We ran HSE06 hybrid DFT on Fe2Pd3Zn in P4/mmm and found that its volume of the conventional unit cell is 86.86 Å³ and its number of atoms in the cell is 6. When monoclinic MnCr2TiO8 in Cm is calculated with r²SCAN0, the unit cell volume (Z = 2) is 260.1 Å³. We ran r²SCAN+D3(BJ) on rhombohedral SnTiHfS6 in R3 and found that its unit cell volume (hexagonal axes) is 585.7 Å³ and its number of atoms in the cell is 27. When double perovskite ReBa2NaO6 is calculated with r2SCAN meta-GGA, the unit cell volume is 571.2 Å³, the number of atoms in the cell is 40 and the volume per atom is 14.28 Å³. When tetragonal In2Sc4C in I4/mmm is calculated with SOGGA, the unit cell volume (14 atoms) is 290.3 Å³. When tetragonal Bi2MgLa2 in P4/mbm is calculated with r2SCAN meta-GGA, the volume of the unit cell (10 atoms) is 323.7 Å³ and the volume per atom is 32.37 Å³. When monoclinic WCa2K3O6 in C2/m is calculated with r²SCAN+U, the volume of the unit cell is 356.6 Å³, the number of atoms in the cell is 24 and the volume per atom is 14.86 Å³. When trigonal Al6YEu2Ge6 in P-31m is calculated with DFT (PBEsol), the unit cell volume (Z = 1) is 314.0 Å³.